DFT results

formula  space group  method  result
hexagonal In3NbS2  #187  r²SCAN  solar absorption efficiency of a flat surface 30 %; plasmonic quality factor −ε1/ε2 at 633 nm 1.11; 633 nm reflectivity 69 %; T_vis (daylight, 10 nm thick film) 38 %
tetragonal SrRu2Sb2  #139  r²SCAN  solar absorption efficiency of a flat surface 53 %; plasmonic quality factor −ε1/ε2 at 633 nm 0.00; 633 nm reflectivity 46 %; T_vis (daylight, 10 nm thick film) 30 %; reflectance difference between polarizations at 633 nm 9 points; plasma frequency anisotropy ωp,mid/ωp,max along the principal axes 0.72